Calculated properties

| Compound | Symmetry | Case | Functional | Remark | Result |
|---|---|---|---|---|---|
| NbPt | Pmma, orthorhombic | - | PBEsol+DMFT | - | largest lasting moment of a d shell in the paramagnet 0.141 μB; largest instantaneous moment of a d shell 1.741 μB; mass enhancement of the quasiparticles 1.120 |
| Ca2FeO3 | P-3m1 | - | N12 | - | lowest optical phonon at the zone centre (negative if imaginary) 77.98 cm⁻¹ |
| AlCuInTe4 | P-3m1, trigonal | - | r²SCAN+rVV10 | - | density 5.68 g/cm³; energy above competing phases 61 meV/atom; cohesive energy 3.25 eV/atom; states at Fermi level 0.20 per eV per atom |
| palladium(II) chloride | P21/c, monoclinic | - | r²SCAN with the gap of HSE06, with independent particles | - | film's extinction coefficient k at 193 nm 1.05; film's refractive index n at 193 nm 1.82 |
| ThHf2Fe9 | R3m | - | r²SCAN with spin-orbit coupling in second variation | - | orbital moment of the most magnetic atom in r2SCAN -0.011 μB |
| LiMg2Ni | P4/mmm, tetragonal | on the lattice of Mg2PdNi | r2SCAN | - | mean distance to the nearest neighbour 2.682 Å; mean distance from the Li site to its 14 nearest neighbours 2.859 Å |
| ordered Ba1.5Sr0.5Pt | C2/m, monoclinic | - | r²SCAN+rVV10 | - | states at Fermi level with spin-orbit coupling 0.43 per eV per atom |
| InMg2N4Sb(010) | Pmn21, orthorhombic | terminated by Mg2N2 over InSbN | r2SCAN | - | outer atoms move out from slab middle (Mg) -0.22 Å; outer atoms move out from slab middle (N) -0.04 Å |
| FeRu3O6 | Cmmm | - | r²SCAN+U | metallic, and in good metals electrons carry most of the heat | bulk over shear modulus 3.08; longitudinal sound speed 6.60 km/s; transverse sound speed 3.14 km/s; mean sound speed 3.53 km/s; Debye temperature 472 K; minimum lattice thermal conductivity 1.4 W/(m K) |
| calcite-type vanadium borate | - | - | r2SCAN | - | formation energy -2.65 eV per atom |
| Ca4GeN4(-113) | P-1, triclinic | terminated by CaN over Ca3GeN3 | r2SCAN | - | filled surface states above valence top 0.51 eV; empty surface states below conduction bottom 0.60 eV; tensile surface stress averaged over directions 1.3 N/m |
| Rb2AgAu3I8 | C2/c | - | r²SCAN+rVV10 | - | electron mass (at 20° from [101]) 0.34 m_e; electron mass (at 5° from [10−1]) 1.9 m_e; electron mass (along b) 4.2 m_e |
| niobium disulfide | P63/mmc, hexagonal | - | GFN1-xTB (tight binding) | doubtful: it relaxed to a cell whose proportions differ from the given one's by over 8% | density of states within about 0.4 eV of the Fermi level 0.917 states/eV per atom |
| ordered RuGa0.25Al0.75 | Pmmm, orthorhombic | - | r2SCAN | - | volume 13.3 Å³ per atom |
| ordered Ba0.5Sr0.5In | Fm-3m, cubic | - | r2SCAN | - | interband ε2 (3 eV) 4.4; interband ε2 (5 eV) 4.2 |
| KTbGeS4 | P21 | - | r²SCAN and r²SCAN+rVV10 | signs depend on the cell's orientation | Pockels coefficient (r22) -3.81 pm/V; Pockels coefficient (r32) 1.17 pm/V; Pockels coefficient (r52) -0.78 pm/V; Pockels coefficient (r43) 0.62 pm/V; Pockels coefficient (r12) 0.48 pm/V; Pockels coefficient (r61) 0.27 pm/V |